Calculated properties

Compound & Symmetry & Functional & Width of hyperbolic range [eV] & Mean interband ε2 from 800 to 2500 nm \\
\hline
tetragonal YRu2Zn2B & P4/mmm & DFT-r2SCAN & 0.00 & 27 \\
TbIr2Ge2 & P4/nmm & DFT-r2SCAN & 0.00 & 32 \\
hexagonal CaNi2Zn3 & P6/mmm & DFT-r2SCAN & 0.00 & 29 \\
Sr2Ca2Mg3 & Cmmm & DFT-r2SCAN & 0.00 & 21 \\
Ca3Mg2In & Cmmm & DFT-r2SCAN & 0.00 & 14 \\
orthorhombic Mg6Ni2Rh & Immm & DFT-r2SCAN & 0.00 & 38 \\
BaZn9Al4 & I4/mcm & DFT-r2SCAN & 0.00 & 85 \\
orthorhombic IrCuGa2 & Cmme & DFT-r2SCAN & 0.00 & 13 \\